DFT results

| formula | symmetry | functional | result |
|---|---|---|---|
| SnNb5 | #65 | DFT (r2SCAN) | ρλ along the worst axis 17.2 ×10⁻¹⁶ Ω m² |
| NpEuN3 | #74 | DFT (r2SCAN) | ρλ along the worst axis 37.7 ×10⁻¹⁶ Ω m²; charge-current spin polarization Pj 46 % |
| PtPd5Ba12 | #12 | r2SCAN+rVV10 | ρλ along the worst axis 48.8 ×10⁻¹⁶ Ω m² |
| Pd8AuSb2 | C2/m | DFT (r2SCAN) | ρλ along the worst axis 16.2 ×10⁻¹⁶ Ω m² |
| Zn2PdRh | #123 | DFT (r2SCAN) | ρλ along the worst axis 15.0 ×10⁻¹⁶ Ω m² |
| Co2Sc6Ge | #71 | DFT (r2SCAN) | ρλ along the worst axis 84.2 ×10⁻¹⁶ Ω m² |
| ZnCoTi3 | #11 | DFT (r2SCAN) | ρλ along the worst axis 52.8 ×10⁻¹⁶ Ω m² |
| ZrNbNiP | P21/m | DFT (r2SCAN) | ρλ along the worst axis 28.3 ×10⁻¹⁶ Ω m² |